Calculated properties

| crystal | space group | method | remark | result |
|---|---|---|---|---|
| Sc2FeRh5B2 | P4/mbm | GGA-PBE | - | unit cell volume (Z = 2) 266.2 Å³; volume per atom 13.31 Å³ |
| NbAu6Zn | P4/mmm | GGA-PBEsol | - | unit cell volume 134.8 Å³; number of atoms in the cell 8; volume per atom 16.85 Å³ |
| R-Nb2O5 | - | GGA-PBEsol | - | unit cell volume (Z = 2) 194.1 Å³ |
| Sc2Zr3Pb2B8 | P-6m2 | GGA-PBEsol | - | unit cell volume (Z = 1) 195.3 Å³ |
| Ag2CrBr6 | P-1 | r2SCAN+U+rVV10 | - | unit cell volume 239.5 Å³; number of atoms in the cell 9 |
| Fe3Ni3Pt2 | Pmmm | r²SCAN | - | unit cell volume 99.60 Å³; number of atoms in the cell 8 |
| BN | F-43m | GGA-PBEsol | - | unit cell volume 46.96 Å³; number of formula units Z 4; volume per atom 5.870 Å³ |
| Sr2Ag2In | C2/c | PET-MAD-S 1.6 (machine-learned potential) | - | unit cell volume 569.4 Å³; number of formula units Z 4 |
| BiSb3Te6 | C2/m | PET-OMat-S+D3(BJ) (machine-learned potential) | - | unit cell volume (Z = 4) 1299 Å³ |
| Sc3Ga2N5 | I4/mmm | GGA-PBE | - | unit cell volume 218.4 Å³; number of atoms in the cell 20; volume per atom 10.92 Å³ |
| MnTeS | R-3m | r2SCAN+rVV10 | - | unit cell volume (hexagonal axes) 396.9 Å³; number of formula units Z 6; volume per atom 22.05 Å³ |
| Sr7PtSn8O24 | P1 | r2SCANh | - | unit cell volume (Z = 1) 523.6 Å³ |
| MgV2Rh4Pd5 | P4/mmm | r²SCAN | - | unit cell volume 169.8 Å³; number of atoms in the cell 12 |
| ZnPd2Ag | Fm-3m | OFR2 | - | unit cell volume (Z = 4) 236.1 Å³; volume per atom 14.76 Å³ |
| LuPtC2 | P4/nmm | PET-OMat-S (machine-learned potential) | - | unit cell volume 104.4 Å³; number of formula units Z 2 |
| LaRhAu2 | I4/mmm | r²SCAN | - | unit cell volume 158.5 Å³; number of formula units Z 2 |
| Sr2TiSnO6 | I4/m | GGA-PBE | - | unit cell volume (20 atoms) 258.7 Å³; volume per atom 12.94 Å³ |
| tetragonal ZrOS | - | LDA | - | unit cell volume 78.34 Å³; number of atoms in the cell 6 |
| TiPtGa | P63/mmc | MACE-MPA-0 (machine-learned potential) | - | unit cell volume 91.84 Å³; number of formula units Z 2; volume per atom 15.31 Å³ |
| NpBrCl2 | Cc | r2SCAN+rVV10 | - | unit cell volume (Z = 4) 527.0 Å³ |
| Ge3N4 | I-43d | GGA-PBEsol | - | unit cell volume (28 atoms) 315.5 Å³ |
| Ca2Ni12As7 | P-6 | r²SCAN | - | unit cell volume (21 atoms) 286.2 Å³ |
| MnAs2O6 | P-31m | r²SCAN | - | unit cell volume (9 atoms) 93.96 Å³ |
| Ta5Pt2 | I4/mmm | EAM (force field) | doubtful: it relaxed to a cell whose proportions differ from the given one's by over 8% | unit cell volume 245.4 Å³; number of atoms in the cell 14 |